Simulation summary

When valence-band holes in CaNbVO6 [P-31c, no. 163] is calculated with HSE06 with spin–orbit coupling, the Seebeck coefficient at 900 K (doping 1e+18 per cm³) is 856 μV/K, the Seebeck coefficient at 900 K (doping 1e+19 per cm³) is 658 μV/K, the Seebeck coefficient at 900 K (doping 1e+20 per cm³) is 459 μV/K and the Seebeck coefficient at 900 K (doping 1e+21 per cm³) is 263 μV/K.

We ran HSE06 with spin–orbit coupling on valence-band holes in P2Te2O9 [Cc, no. 9] and found that its Seebeck coefficient at 900 K (doping 1e+18 per cm³) is 786 μV/K, its Seebeck coefficient at 900 K (doping 1e+19 per cm³) is 588 μV/K, its Seebeck coefficient at 900 K (doping 1e+20 per cm³) is 389 μV/K and its Seebeck coefficient at 900 K (doping 1e+21 per cm³) is 192 μV/K.

We ran HSE06 with spin–orbit coupling on mobile electrons in K2(HCO3)F·H2O [P2_1/m, no. 11] and found that its Seebeck coefficient at 900 K (doping 1e+18 per cm³) is -572 μV/K, its Seebeck coefficient at 900 K (doping 1e+19 per cm³) is -375 μV/K and its Seebeck coefficient at 900 K (doping 1e+20 per cm³) is -187 μV/K.

When mobile electrons in YSc(BO3)2 [R-3, no. 148] is calculated with r²SCAN with spin–orbit coupling, the Seebeck coefficient at 900 K (doping 1e+18 per cm³) is -795 μV/K, the Seebeck coefficient at 900 K (doping 1e+19 per cm³) is -596 μV/K, the Seebeck coefficient at 900 K (doping 1e+20 per cm³) is -398 μV/K and the Seebeck coefficient at 900 K (doping 1e+21 per cm³) is -204 μV/K.

We ran r²SCAN with spin–orbit coupling on mobile electrons in BaYCuS3 [Cmcm, no. 63] and found that its Seebeck coefficient at 900 K (doping 1e+18 per cm³) is -584 μV/K, its Seebeck coefficient at 900 K (doping 1e+19 per cm³) is -387 μV/K, its Seebeck coefficient at 900 K (doping 1e+20 per cm³) is -198 μV/K and its Seebeck coefficient at 900 K (doping 1e+21 per cm³) is -62 μV/K.

When valence-band holes in Mg2Ga2S5 [P-3m1, no. 164] is calculated with r²SCAN with spin–orbit coupling, the Seebeck coefficient at 900 K (doping 1e+18 per cm³) is 746 μV/K, the Seebeck coefficient at 900 K (doping 1e+19 per cm³) is 548 μV/K, the Seebeck coefficient at 900 K (doping 1e+20 per cm³) is 350 μV/K and the Seebeck coefficient at 900 K (doping 1e+21 per cm³) is 155 μV/K.

We ran r²SCAN with spin–orbit coupling on electrons in Ca12Al14O33 [I-4] and found that its Seebeck coefficient at 900 K (doping 1e+18 per cm³) is -557 μV/K, its Seebeck coefficient at 900 K (doping 1e+19 per cm³) is -360 μV/K and its Seebeck coefficient at 900 K (doping 1e+20 per cm³) is -174 μV/K.

When mobile electrons in Sr2SnS3 [Immm, no. 71] is calculated with r²SCAN with spin–orbit coupling, the Seebeck coefficient at 900 K (doping 1e+18 per cm³) is -671 μV/K, the Seebeck coefficient at 900 K (doping 1e+19 per cm³) is -472 μV/K, the Seebeck coefficient at 900 K (doping 1e+20 per cm³) is -277 μV/K and the Seebeck coefficient at 900 K (doping 1e+21 per cm³) is -93 μV/K.

When valence-band holes in alpha-plumbous oxide [P4/nmm, no. 129] is calculated with HSE06 with spin–orbit coupling, the Seebeck coefficient at 900 K (doping 1e+18 per cm³) is 715 μV/K, the Seebeck coefficient at 900 K (doping 1e+19 per cm³) is 516 μV/K, the Seebeck coefficient at 900 K (doping 1e+20 per cm³) is 318 μV/K and the Seebeck coefficient at 900 K (doping 1e+21 per cm³) is 125 μV/K.

We ran r²SCAN with spin–orbit coupling on valence-band holes in Bi3O4F [P2/c, no. 13] and found that its Seebeck coefficient at 900 K (doping 1e+18 per cm³) is 721 μV/K, its Seebeck coefficient at 900 K (doping 1e+19 per cm³) is 522 μV/K, its Seebeck coefficient at 900 K (doping 1e+20 per cm³) is 324 μV/K and its Seebeck coefficient at 900 K (doping 1e+21 per cm³) is 128 μV/K.

We ran r²SCAN with spin–orbit coupling on electrons in SrCaTeSe [R3m] and found that its Seebeck coefficient at 900 K (doping 1e+18 per cm³) is -633 μV/K, its Seebeck coefficient at 900 K (doping 1e+19 per cm³) is -436 μV/K, its Seebeck coefficient at 900 K (doping 1e+20 per cm³) is -243 μV/K and its Seebeck coefficient at 900 K (doping 1e+21 per cm³) is -87 μV/K.

We ran r²SCAN with spin–orbit coupling on mobile electrons in CuCl (copper monochloride) [Pa-3, no. 205] (remark: The undoped crystal's own electrons and holes change the coefficient by 10 μV/K or more up to 10¹⁸ per cm³ at 900 K, and the second set's often at heavier doping and lower temperature too. Those values hang on the gap, and on giving electrons and holes the same relaxation time. r2SCAN usually makes a gap too narrow. HSE06 gives these bands a gap of 2.13 eV) and found that its Seebeck coefficient at 900 K (doping 1e+18 per cm³) is -402 μV/K, its Seebeck coefficient at 900 K (doping 1e+19 per cm³) is -281 μV/K and its Seebeck coefficient at 900 K (doping 1e+20 per cm³) is -116 μV/K.

When valence-band holes in NaH (sodium hydride) [Fm-3m, no. 225] is calculated with r²SCAN with spin–orbit coupling, the Seebeck coefficient at 900 K (doping 1e+18 per cm³) is 876 μV/K, the Seebeck coefficient at 900 K (doping 1e+19 per cm³) is 678 μV/K, the Seebeck coefficient at 900 K (doping 1e+20 per cm³) is 479 μV/K and the Seebeck coefficient at 900 K (doping 1e+21 per cm³) is 282 μV/K.

When mobile electrons in Al2GeO [I-42d, no. 122] is calculated with HSE06 with spin–orbit coupling, the Seebeck coefficient at 900 K (doping 1e+18 per cm³) is 10 μV/K, the Seebeck coefficient at 900 K (doping 1e+19 per cm³) is 8 μV/K, the Seebeck coefficient at 900 K (doping 1e+20 per cm³) is -20 μV/K and the Seebeck coefficient at 900 K (doping 1e+21 per cm³) is -47 μV/K.

When holes in spinel ZnIn2O4 [Fd-3m] is calculated with r²SCAN with spin–orbit coupling (remark: The holes are so heavy that they may hop rather than move in bands, which the calculation assumes), the Seebeck coefficient at 900 K (doping 1e+18 per cm³) is 919 μV/K, the Seebeck coefficient at 900 K (doping 1e+19 per cm³) is 721 μV/K, the Seebeck coefficient at 900 K (doping 1e+20 per cm³) is 522 μV/K and the Seebeck coefficient at 900 K (doping 1e+21 per cm³) is 323 μV/K.

When mobile electrons in RbBe2P3O10 [C2/c, no. 15] is calculated with HSE06 with spin–orbit coupling, the Seebeck coefficient at 900 K (doping 1e+18 per cm³) is -557 μV/K, the Seebeck coefficient at 900 K (doping 1e+19 per cm³) is -360 μV/K and the Seebeck coefficient at 900 K (doping 1e+20 per cm³) is -174 μV/K.

We ran HSE06 with spin–orbit coupling on valence-band holes in gahnite (zinc aluminate) and found that its Seebeck coefficient at 900 K (doping 1e+18 per cm³) is 844 μV/K, its Seebeck coefficient at 900 K (doping 1e+19 per cm³) is 646 μV/K, its Seebeck coefficient at 900 K (doping 1e+20 per cm³) is 448 μV/K and its Seebeck coefficient at 900 K (doping 1e+21 per cm³) is 251 μV/K.

When mobile electrons in Sr2MgP2 [Cmc2_1, no. 36] is calculated with r²SCAN with spin–orbit coupling, the Seebeck coefficient at 900 K (doping 1e+18 per cm³) is -577 μV/K, the Seebeck coefficient at 900 K (doping 1e+19 per cm³) is -381 μV/K, the Seebeck coefficient at 900 K (doping 1e+20 per cm³) is -204 μV/K and the Seebeck coefficient at 900 K (doping 1e+21 per cm³) is -96 μV/K.

We ran r²SCAN with spin–orbit coupling on valence-band holes in CaCu2O2 [I4_1/amd, no. 141] and found that its Seebeck coefficient at 900 K (doping 1e+18 per cm³) is 795 μV/K, its Seebeck coefficient at 900 K (doping 1e+19 per cm³) is 598 μV/K, its Seebeck coefficient at 900 K (doping 1e+20 per cm³) is 400 μV/K and its Seebeck coefficient at 900 K (doping 1e+21 per cm³) is 206 μV/K.

When mobile electrons in BaLaAuTeSe2 [Cmcm, no. 63] is calculated with r²SCAN with spin–orbit coupling, the Seebeck coefficient at 900 K (doping 1e+18 per cm³) is -660 μV/K, the Seebeck coefficient at 900 K (doping 1e+19 per cm³) is -463 μV/K, the Seebeck coefficient at 900 K (doping 1e+20 per cm³) is -268 μV/K and the Seebeck coefficient at 900 K (doping 1e+21 per cm³) is -89 μV/K.

When electrons in Se2S [P1] is calculated with HSE06 with spin–orbit coupling, the Seebeck coefficient at 900 K (doping 1e+18 per cm³) is -621 μV/K, the Seebeck coefficient at 900 K (doping 1e+19 per cm³) is -423 μV/K, the Seebeck coefficient at 900 K (doping 1e+20 per cm³) is -232 μV/K and the Seebeck coefficient at 900 K (doping 1e+21 per cm³) is -88 μV/K.

We ran HSE06 with spin–orbit coupling on mobile electrons in HgSnSe [P3m1, no. 156] and found that its Seebeck coefficient at 900 K (doping 1e+18 per cm³) is -34 μV/K, its Seebeck coefficient at 900 K (doping 1e+19 per cm³) is -36 μV/K, its Seebeck coefficient at 900 K (doping 1e+20 per cm³) is -47 μV/K and its Seebeck coefficient at 900 K (doping 1e+21 per cm³) is -82 μV/K.

When mobile electrons in AgIn5Se4S4 [P-42m, no. 111] is calculated with HSE06 with spin–orbit coupling, the Seebeck coefficient at 900 K (doping 1e+18 per cm³) is -422 μV/K, the Seebeck coefficient at 900 K (doping 1e+19 per cm³) is -232 μV/K and the Seebeck coefficient at 900 K (doping 1e+20 per cm³) is -87 μV/K.

We ran r²SCAN with spin–orbit coupling on mobile electrons in CuGe2P3 [Cc, no. 9] (remark: The undoped crystal's own electrons and holes change the coefficient by 10 μV/K or more up to 10¹⁸ per cm³ at 300 K, up to 10¹⁹ at 600 K and up to 10²⁰ at 900 K, and the second set's often at heavier doping and lower temperature too. Those values hang on the gap, and on giving electrons and holes the same relaxation time. r2SCAN usually makes a gap too narrow. HSE06 gives these bands a gap of 0.64 eV) and found that its Seebeck coefficient at 900 K (doping 1e+18 per cm³) is -25 μV/K, its Seebeck coefficient at 900 K (doping 1e+19 per cm³) is -93 μV/K, its Seebeck coefficient at 900 K (doping 1e+20 per cm³) is -185 μV/K and its Seebeck coefficient at 900 K (doping 1e+21 per cm³) is -112 μV/K.